Calculated properties

BaRu2P2 (I4/mmm) by r2SCAN+rVV10 → magnetic moment per formula unit 0.00 μB